{"compound": "Sr₂MgIr₄Sb₃", "space_group": "P-4m2", "method": "r2SCAN", "DOS at EF with SOC [per eV per atom]": 0.59}